Ag4TeS4 (I4/m) / r²SCAN / interband ε2 (0.5 eV) 22 / interband ε2 (0.75 eV) 9.5 / interband ε2 (1 eV) 6.1 / interband ε2 (1.25 eV) 3.6 / interband ε2 (1.5 eV) 2.5 / interband ε2 (2 eV) 2.8
K4CaMn3F12 (Im-3m) / r2SCAN+U / formation energy -3.20 eV/atom
Bi3CuS5 (C2/m) / r2SCAN with spin–orbit coupling (remark: The undoped crystal's own electrons and holes change the coefficient by 10 μV/K or more up to 10¹⁹ per cm³ at 300 K, up to 10²⁰ at 600 K and up to 10²⁰ at 900 K, and the second set's often at heavier doping and lower temperature too. Those values, of which some even have their sign reversed, hang on the gap, and on giving electrons and holes the same relaxation time. r2SCAN usually makes a gap too narrow. HSE06 gives these bands a gap of 0.38 eV) / undoped Seebeck coefficient (300 K) -47 μV/K / undoped Seebeck coefficient (600 K) -10 μV/K / undoped Seebeck coefficient (900 K) -3 μV/K
Zn7Hf8VF48 (R-3) / PBE0 / formation energy -3.47 eV/atom